Within HSEsol, Ca2Si (space group Fm-3m) is found to have a conventional cell volume of 360.6 Å³, a number of atoms in the cell of 12 and a volume per atom of 30.05 Å³.